Calculated properties

Crystal & Symmetry & Case & Method & Result \\
\hline
ErNbRu2 & Fm-3m & (110) surface & PET-MAD, on a structure that it relaxed and DFT didn't & adsorption energy of atomic nitrogen with the structure optimized and evaluated by a machine-learning potential -1.21 eV \\
Ru2Ir2B & P63/mmc & (0001) surface & learned potential, on a structure that it relaxed and DFT didn't & adsorption energy of atomic nitrogen with the structure optimized and evaluated by a machine-learning potential 0.30 eV; adsorption energy of atomic oxygen with the structure optimized and evaluated by a machine-learning potential 1.00 eV; ΔE$_{ads}$(N*) − ΔE$_{ads}$(O*) (MLFF energies, MLFF-optimised structures) -0.71 eV \\